DFT results

Task: estimate the RPA@r2SCAN result for PdAuAgIn (space group I-4m2, tetragonal).
Answer: E_form -0.31 eV/atom

Task: estimate the RPA@r2SCAN result for ScV2B6 (space group P6/mmm, hexagonal).
Answer: E_form -0.78 eV/atom

Q: What does GGA-PBEsol give for HfGe3O8 (space group P-3m1, trigonal)?
A: The E_form is -2.13 eV/atom.

Q: What does DFT-LDA give for HoMnO3 (space group P6_3cm, hexagonal)?
A: The E_form is -2.93 eV/atom.

Task: estimate the r2SCAN meta-GGA result for GaTi4N3H2 (space group P63/mmc) (no spin).
Answer: E_form -1.19 eV/atom

Task: estimate the r2SCAN+U result for CsMnO2 (space group I-42d, tetragonal).
Answer: E_form -1.80 eV/atom

Q: What does r2SCAN meta-GGA give for Ti3Se (space group R-3c, rhombohedral)?
A: The E_form is -0.28 eV/atom.

Task: estimate the r2SCAN+D3 result for C54 TiSi2.
Answer: E_form -0.58 eV/atom
Experiment gives it a formation enthalpy of -42.9 kcal/mol, or -0.62 eV/atom (orthorhombic).

Q: What does r2SCAN meta-GGA give for ZrNi2Al5 (space group I4/mmm, tetragonal)?
A: The E_form is -0.62 eV/atom.

Q: What does RPA give for CrF2 (space group P2_1/c, monoclinic) (at the r2SCAN+U geometry) (remark: from antiferromagnetic bcc Cr and F₂ molecules)?
A: The E_form is -2.60 eV/atom.
When CrF2 (P21/c) is measured, the formation enthalpy is -757 kJ/mol (298 K).

Q: What does HSE06 hybrid DFT give for TaNbRh4Al6 (space group I4/mmm)?
A: The E_form is -1.01 eV/atom.

Task: estimate the HSE06 hybrid DFT result for SrMn4O8 (space group C2/m, monoclinic).
Answer: E_form -2.01 eV/atom

Q: What does GGA-PBEsol give for HgPb4SSe4 (space group I4/m, tetragonal)?
A: The E_form is -0.43 eV/atom.

Task: estimate the optB86b-vdW result for Ge3SiS8 (space group P-4).
Answer: E_form -0.43 eV/atom

Q: What does MACE-MPA-0 (machine-learned potential) give for SrBO3 (space group P1)?
A: The E_form is -2.56 eV/atom.

Task: estimate the r2SCAN+rVV10 result for Ag3(AsF6)F2 (space group C222, orthorhombic).
Answer: E_form -1.68 eV/atom